F1 O5 Se1 Sr1 V1 [Pbca], v$_{O}$, site 8c at 0.13 0.61 0.39, in the growth that favours it most
functional: r2SCAN with HSE06 band edges
remark: further charges may be stable
E$_{form}$ (E$_{F}$ at midgap): 1.17 eV

BaPdS2 [Cmcm], interstitial S, in the growth that favours it most
functional: r2SCAN+rVV10 with HSE06 band edges
E$_{form}$ (E$_{F}$ at midgap): 0.84 eV